Task: estimate the r2SCAN+rVV10 result for RbRuCl6 in R-3m.
Answer: unit-cell volume (hexagonal axes, 24 atoms) 633.6 Å³

Q: What does SCAN+rVV10 give for gallium oxide (Ga2O3) in R-3?
A: The unit-cell volume (hexagonal axes) is 301.9 Å³ and the number of formula units Z is 6.

Task: estimate the r2SCANh result for AuGaGeSe4 in I-4.
Answer: unit-cell volume 347.7 Å³ and number of formula units Z 2

Task: estimate the r2SCAN+rVV10 result for GeB4Se4 in I-4.
Answer: unit-cell volume (Z = 2) 279.9 Å³